SevenNet-0 (machine-learned potential) gives Y₂Sc₄AlIn₃N₁₀ [C2, no. 5] a unit-cell volume of 494.0 Å³ and a number of formula units Z of 2.
r2SCAN gives Sc₂Mg₂Ag₂AuZn [P-4m2, no. 115] a cell volume of 147.2 Å³ and a number of atoms in the cell of 8.
HSE06 gives CsSH [Pnna] a unit cell volume of 648.0 Å³ and a number of atoms in the cell of 24.
r2SCAN predicts that Hf2W7Bi [P4/mmm] has a unit cell volume of 183.4 Å³ and a number of formula units Z of 1.
vdW-DF-cx predicts that Pb₄(BO₃)₂(SO₄) [P2₁/c, no. 14] has a unit cell volume (Z = 4) of 988.0 Å³.
HSE06 predicts that Au₂GeSb [R3m, no. 160] has a unit cell volume (hexagonal axes) of 261.6 Å³ and a number of formula units Z of 3.
r2SCAN gives Zr₈O₁₅ [Pmm2, no. 25] a cell volume V (23 atoms) of 269.1 Å³ and a volume per atom of 11.70 Å³.
PET-OMat-S+D3(BJ) (machine-learned potential) gives MgS [P6₃mc, no. 186] a volume of the conventional unit cell (12 atoms) of 267.0 Å³.